First-principles data

Formula & Symmetry & Method & Unit-cell volume [Å³] & Number of formula units Z \\
\hline
Ge₂Si₃Sn & #156 & PET-MAD-S 1.6 (machine-learned potential) & 279.3 & 2 \\